Simulation summary

| compound | symmetry | theory | remark | result |
|---|---|---|---|---|
| Fe₃As₂ | C2/m, monoclinic | r²SCAN | - | total magnetic moment per formula unit 4.71 μB |
| Cu₂Cr₃TaS₈ | Pmma, orthorhombic | r²SCAN | - | magnetic moment per formula unit 0.00 μB |
| CoNi | P4/nmm, tetragonal | r²SCAN | - | magnetic moment 2.54 μB/formula unit |
| Sm₂Cu₂Tl | P4/mbm, tetragonal | r²SCAN | 4f moments left out | net moment per formula unit 0.00 μB |
| PbCo₂(HPO₃)₃ | Cm, monoclinic | r²SCAN+U | - | net moment per formula unit 0.00 μB |
| Sr₂Mg₃O₅ | C2/m, monoclinic | r²SCAN | - | total magnetic moment 0.00 μB/formula unit |
| NbMn₂S₆ | C2/m, monoclinic | HSE06+D3(BJ) | doubtful: the cells may be in different spin or electronic states, so their differences needn't come from the stated change | net magnetisation 6.79 μB per formula unit |
| GdMnAl4 | Cmcm | r²SCAN | - | total spin moment 0.00 μB per formula unit |
| CsRbPuO₂Br₄ | Cm, monoclinic | HSE | another spin order may be lower | total magnetic moment 2.00 μB per formula unit |
| MgCuO₂ | P3m1, trigonal | GGA-PBEsol | doubtful; another spin order may be lower | total magnetic moment 0.59 μB/formula unit |
| Sc₃MgN | Cm, monoclinic | r²SCAN | - | net moment 1.28 μB/formula unit |
| MnFeIn₂O₆ | Pnma, orthorhombic | r²SCAN+U+rVV10 | - | magnetic moment 0.00 μB/formula unit |
| half-Heusler ScPtBi | - | r²SCAN | - | total magnetic moment 0.00 μB/formula unit |
| CsCa₃I₆ | P1̄, triclinic | r²SCAN+rVV10 | - | total magnetization per formula unit 0.00 μB |
| U₃Ir₃Sb₄ | I4̄3d, cubic | r²SCAN | - | magnetic moment 2.38 μB/formula unit |
| CoAuC₂ | Amm2, orthorhombic | GGA-PBE | another spin order may be lower | net moment 1.59 μB/formula unit |